Simulation summary

Ge1 Ni5 (space group C2/m); MACE-MPA-0 (machine-learned potential); cell volume V (24 atoms) 269.7 Å³